- Mg4HgS5 (R3m): Boltzmann equation in r2SCAN ratio of largest to smallest principal lattice thermal conductivity at 300 K from the phonon Boltzmann equation at the r²SCAN level 7.62, lowest directional κ_L at 300 K (r2SCAN, phonon BTE) 1.19 W/m·K, r2SCAN average phonon linewidth-to-frequency ratio at 300 K 2.8 %, BTE-calculated mean phonon thermal conductivity κ_ph at 300 K using the r²SCAN functional 6.44 W/m·K
- monoclinic Cu2CdSnSe3S (Cm): Boltzmann equation in r2SCAN (remark: without scattering by electrons) ratio of largest to smallest principal lattice thermal conductivity at 300 K from the phonon Boltzmann equation at the r²SCAN level 1.21, lowest directional κ_L at 300 K (r2SCAN, phonon BTE) 4.46 W/m·K, isotropic average of the lattice thermal conductivity at 300 K at the r2SCAN level 4.85 W/m·K